Simulation summary

[MACE-MPA-0 (machine-learned potential)] BaMg2O3 (Immm, No. 71): unit cell volume (Z = 2) = 163.8 Å³
[PET-OMat-S (machine-learned potential)] AgNiCu2Al4 (Pmmm, No. 47): unit cell volume = 110.1 Å³, number of formula units Z = 1, volume per atom = 13.76 Å³
[r²SCAN] Ba2Zn (I4/mcm, No. 140): cell volume V (12 atoms) = 522.8 Å³
[HSE06] PtZn2Ge (P6_3/mmc, No. 194): cell volume V = 128.0 Å³, number of atoms in the cell = 8, volume per atom = 16.00 Å³
[HSE06] ZnGe2 (Fm-3m): conventional cell volume = 234.1 Å³, number of atoms in the cell = 12
[PET-OMat-S (machine-learned potential)] GeSiC (P3m1, No. 156): unit cell volume (6 atoms) = 84.89 Å³, volume per atom = 14.15 Å³
[GGA-PBEsol] Nb2Co3Ge (P63/mmc): volume of the conventional unit cell = 153.5 Å³, number of formula units Z = 2, volume per atom = 12.79 Å³
[PBE+D3] Ga2Al3AsSb4 (Imm2, No. 44): unit cell volume = 568.0 Å³, number of formula units Z = 2
[r²SCAN] Zn(ClO2)2 (C2, No. 5): unit cell volume = 199.6 Å³, number of atoms in the cell = 14
[GGA-PBE] Tb3Fe2GeSi (Pbcm, No. 57): conventional cell volume (28 atoms) = 552.4 Å³, volume per atom = 19.73 Å³
[SevenNet-l3i5 (machine-learned potential)] CoSi (Pnma, No. 62): volume of the unit cell = 92.82 Å³, number of atoms in the cell = 8
[SevenNet-0 (machine-learned potential)] SnHg3S4 (I-42m): cell volume (16 atoms) = 457.5 Å³
[PET-OMat-S (machine-learned potential)] NpP2 (P4/nmm, No. 129): volume of the conventional unit cell (Z = 2) = 109.2 Å³
[r2SCAN+rVV10] Rb2SnO3 (Cmcm): unit cell volume = 450.5 Å³, number of formula units Z = 4
[PET-MAD-S 1.6 (machine-learned potential)] LiAuTe (P63/mmc): cell volume = 143.8 Å³, number of formula units Z = 2, volume per atom = 23.97 Å³
[r2SCAN+D4] HgAuSF (P2_1/c, No. 14): conventional cell volume = 329.3 Å³, number of atoms in the cell = 16
[r²SCAN] BaZnB2O5 (C2, No. 5): cell volume V (18 atoms) = 236.9 Å³
[LDA] TaMo5N6 (C2/m): unit cell volume = 234.0 Å³, number of atoms in the cell = 24
[HSE06] CuBiTe (Pmn2_1, No. 31): cell volume V (6 atoms) = 152.9 Å³
[HSEsol] CsGeB3O7 (Pna2_1, No. 33): volume of the conventional unit cell (Z = 4) = 652.8 Å³
[r²SCAN] YSc2Ga9 (P4/mmm, No. 123): unit cell volume = 211.7 Å³, number of atoms in the cell = 12, volume per atom = 17.64 Å³
[r²SCAN] Mo3Pt2Cu3 (P-4m2, No. 115): cell volume V = 112.7 Å³, number of formula units Z = 1, volume per atom = 14.09 Å³
[SCAN+rVV10] MgZnGe2P4 (I-4, No. 82): unit cell volume = 331.6 Å³, number of formula units Z = 2, volume per atom = 20.72 Å³
[GGA-PBEsol] Sc5InN6 (C2/m): volume of the conventional unit cell = 273.1 Å³, number of formula units Z = 2, volume per atom = 11.38 Å³